Simulation summary

amorphous Zn77Ge13Si10 oxide was studied in r2SCAN+rVV10 (remark: a learned potential made the glass), where its minimum thermal conductivity at 300 K (Cahill-Pohl model) equals 0.96 W/(m K), its high-T Cahill-Watson-Pohl minimum thermal conductivity equals 1.1 W/(m K), its longitudinal sound velocity equals 5.09 km s⁻¹ and its shear wave velocity equals 2.55 km s⁻¹.
Within r2SCAN+rVV10, non-crystalline (SiO2)0.68(MgO)0.32 (remark: a learned potential made the glass) is found to have a minimum thermal conductivity at 300 K (Cahill-Pohl model) of 1.1 W/(m K), a high-T Cahill-Watson-Pohl minimum thermal conductivity of 1.3 W/(m K), a longitudinal sound velocity of 5.88 km s⁻¹ and a shear wave velocity of 3.48 km s⁻¹.
non-crystalline Si0.73Al0.27O0.525N0.893 was studied in r2SCAN+rVV10 (remark: a learned potential made the glass), where its minimum thermal conductivity at 300 K (Cahill-Pohl model) equals 1.5 W/(m K), its high-T Cahill-Watson-Pohl minimum thermal conductivity equals 2.2 W/(m K), its longitudinal sound velocity equals 9.11 km s⁻¹ and its shear wave velocity equals 5.19 km s⁻¹.
Within r2SCAN+rVV10, non-crystalline In2O3–SnO2 (53.8 mol% In2O3, 46.2 mol% SnO2) (remark: a learned potential made the glass) is found to have a minimum thermal conductivity at 300 K (Cahill-Pohl model) of 0.88 W/(m K), a high-T Cahill-Watson-Pohl minimum thermal conductivity of 0.98 W/(m K), a longitudinal sound velocity of 4.90 km s⁻¹ and a shear wave velocity of 2.48 km s⁻¹.
Within r2SCAN+rVV10, an amorphous solid of 10.0% As, 32.5% Ge, 57.5% Se by atoms (remark: a learned potential made the glass; its conductivities tend to be high) is found to have a minimum thermal conductivity at 300 K (Cahill-Pohl model) of 0.30 W/(m K), a high-T Cahill-Watson-Pohl minimum thermal conductivity of 0.31 W/(m K), a longitudinal sound velocity of 2.45 km s⁻¹ and a shear wave velocity of 1.37 km s⁻¹.
Within r2SCAN+rVV10, non-crystalline (Ga2O3)0.19(SiO2)0.333(WO3)0.238(ZnO)0.238 (remark: a learned potential made the glass) is found to have a minimum thermal conductivity at 300 K (Cahill-Pohl model) of 0.78 W/(m K), a high-T Cahill-Watson-Pohl minimum thermal conductivity of 0.84 W/(m K), a longitudinal sound velocity of 4.17 km s⁻¹ and a shear wave velocity of 2.26 km s⁻¹.
non-crystalline Si70N22H8 (mass density 2.144 g cm⁻³) was studied in r2SCAN+rVV10 (remark: a learned potential made the glass), where its minimum thermal conductivity at 300 K (Cahill-Pohl model) equals 1.1 W/(m K), its high-T Cahill-Watson-Pohl minimum thermal conductivity equals 1.3 W/(m K), its longitudinal sound velocity equals 7.22 km s⁻¹ and its shear wave velocity equals 4.40 km s⁻¹.
Within r2SCAN+rVV10, amorphous C69H31 at 1.988 g/cm³ (remark: a learned potential made the glass) is found to have a minimum thermal conductivity at 300 K (Cahill-Pohl model) of 1.9 W/(m K), a high-T Cahill-Watson-Pohl minimum thermal conductivity of 3.3 W/(m K), a longitudinal sound velocity of 10.3 km s⁻¹ and a shear wave velocity of 5.71 km s⁻¹.
Within r2SCAN+rVV10, non-crystalline Sb34Te66 (at.%) (remark: a learned potential made the glass; its conductivities tend to be high) is found to have a minimum thermal conductivity at 300 K (Cahill-Pohl model) of 0.24 W/(m K), a high-T Cahill-Watson-Pohl minimum thermal conductivity of 0.24 W/(m K), a longitudinal sound velocity of 2.27 km s⁻¹ and a shear wave velocity of 1.20 km s⁻¹.
Within r2SCAN+rVV10, non-crystalline (Ta2O5)0.486(Nb2O5)0.383(GeO2)0.131 (remark: a learned potential made the glass) is found to have a minimum thermal conductivity at 300 K (Cahill-Pohl model) of 0.75 W/(m K), a high-T Cahill-Watson-Pohl minimum thermal conductivity of 0.80 W/(m K), a longitudinal sound velocity of 4.04 km s⁻¹ and a shear wave velocity of 2.30 km s⁻¹.
Within r2SCAN+rVV10, amorphous Ge5Se48Te47 (remark: a learned potential made the glass; its conductivities tend to be high) is found to have a minimum thermal conductivity at 300 K (Cahill-Pohl model) of 0.23 W/(m K), a high-T Cahill-Watson-Pohl minimum thermal conductivity of 0.23 W/(m K), a longitudinal sound velocity of 2.10 km s⁻¹ and a shear wave velocity of 1.12 km s⁻¹.
Within r2SCAN+rVV10, non-crystalline Si0.92La0.08O0.518N0.962 (remark: a learned potential made the glass) is found to have a minimum thermal conductivity at 300 K (Cahill-Pohl model) of 1.4 W/(m K), a high-T Cahill-Watson-Pohl minimum thermal conductivity of 1.8 W/(m K), a longitudinal sound velocity of 8.14 km s⁻¹ and a shear wave velocity of 4.62 km s⁻¹.
non-crystalline Ge14As20Se66 (at.%) was studied in r2SCAN+rVV10 (remark: a learned potential made the glass; its conductivities tend to be high), where its minimum thermal conductivity at 300 K (Cahill-Pohl model) equals 0.24 W/(m K), its high-T Cahill-Watson-Pohl minimum thermal conductivity equals 0.24 W/(m K), its longitudinal sound velocity equals 2.05 km s⁻¹ and its shear wave velocity equals 1.09 km s⁻¹.
Within r2SCAN+rVV10, non-crystalline Y0.79Al0.21O1.348N0.101 (remark: a learned potential made the glass) is found to have a minimum thermal conductivity at 300 K (Cahill-Pohl model) of 0.99 W/(m K), a high-T Cahill-Watson-Pohl minimum thermal conductivity of 1.1 W/(m K), a longitudinal sound velocity of 5.80 km s⁻¹ and a shear wave velocity of 3.04 km s⁻¹.
non-crystalline (TiO2)0.56(ZrO2)0.44 was studied in r2SCAN+rVV10 (remark: a learned potential made the glass), where its minimum thermal conductivity at 300 K (Cahill-Pohl model) equals 1.2 W/(m K), its high-T Cahill-Watson-Pohl minimum thermal conductivity equals 1.5 W/(m K), its longitudinal sound velocity equals 6.64 km s⁻¹ and its shear wave velocity equals 3.39 km s⁻¹.
Within r2SCAN+rVV10, non-crystalline As49Sb16Se13S22 (at.%) (remark: a learned potential made the glass; its conductivities tend to be high) is found to have a minimum thermal conductivity at 300 K (Cahill-Pohl model) of 0.32 W/(m K), a high-T Cahill-Watson-Pohl minimum thermal conductivity of 0.32 W/(m K), a longitudinal sound velocity of 2.51 km s⁻¹ and a shear wave velocity of 1.36 km s⁻¹.